compound, symmetry, theory, effective LO phonon energy ħω_LO [meV]
Mg2O4Pd, Imma, r²SCAN, 72